First-principles data

| crystal | symmetry | method | remark | result |
|---|---|---|---|---|
| ZnCdSe2 | Pmc21 | PET-OMat-S (machine-learned potential) | - | cell volume (8 atoms) 213.0 Å³ |
| CoCuSr4N4 | C2/m | PET-MAD-S 1.6 (machine-learned potential) | - | cell volume 368.4 Å³; number of atoms in the cell 20 |
| NiSr2SbO6 | Fm-3m | TM | - | cell volume 483.0 Å³; number of atoms in the cell 40 |
| Lu2O2Te | P21/m | PBEsol | - | cell volume (10 atoms) 187.0 Å³ |
| HgCdPF | P-6m2 | PBE+D3 | - | cell volume (Z = 1) 87.19 Å³ |
| CuPt6Mg | Fm-3m | WC | - | cell volume 469.7 Å³; number of atoms in the cell 32; volume per atom 14.68 Å³ |
| tribarium silicate (Ba3SiO5) | I4/mcm | rigid-ion Morse (force field) | - | cell volume (36 atoms) 611.4 Å³ |
| Mo6Zr2Ce | P-3m1 | PBE | - | cell volume (Z = 2) 339.8 Å³ |
| Cu2ZrO5 | P-1 | r2SCAN | - | cell volume (16 atoms) 184.6 Å³; volume per atom 11.54 Å³ |
| PbNiPtCd | F-43m | PBEsol | - | cell volume (16 atoms) 274.9 Å³ |
| SrPt3Sn2 | P6/mmm | optB88-vdW | - | cell volume (Z = 1) 131.5 Å³ |
| Pb2Ge7Te9 | P31m | r2SCAN+rVV10 | - | cell volume 520.0 Å³; number of formula units Z 1; volume per atom 28.89 Å³ |
| Hf2P | P-62m | MACE-MPA-0 (machine-learned potential) | - | cell volume (9 atoms) 160.7 Å³; volume per atom 17.85 Å³ |
| ScSb3Se4Te2 | Pm | PET-OMat-S+D3(BJ) (machine-learned potential) | - | cell volume 276.6 Å³; number of formula units Z 1; volume per atom 27.66 Å³ |
| TiPbO2Te | P4mm | SevenNet-l3i5 (machine-learned potential) | - | cell volume (5 atoms) 100.3 Å³ |
| alpha-sodium aluminum dioxide | R-3m | PET-MAD-S 1.6 (machine-learned potential) | - | cell volume (hexagonal axes, 12 atoms) 112.1 Å³ |
| ReFeF7 | C2221 | r2SCAN+U+rVV10 | - | cell volume 447.8 Å³; number of atoms in the cell 36 |
| lanthanum yttriate (LaYO3) | P-6m2 | WC | - | cell volume (5 atoms) 101.2 Å³ |
| TiZrN2H2 | P4mm | LDA | - | cell volume (6 atoms) 60.23 Å³ |
| cubic HfCaF6 | - | r2SCAN | - | cell volume 615.0 Å³; number of formula units Z 4 |
| Pb2SrBr5Cl | Cm | PET-OMAD-S (machine-learned potential) | - | cell volume (Z = 2) 604.3 Å³ |
| beta-silver monoiodide | - | HSE06 | - | cell volume (Z = 2) 145.2 Å³ |
| Zn3Au9Sr | C2/m | r2SCAN | - | cell volume (Z = 2) 472.2 Å³ |
| CaV2O6 | C2/m | r2SCAN | doubtful: two programs disagree under PBEsol | cell volume 255.1 Å³; number of formula units Z 2 |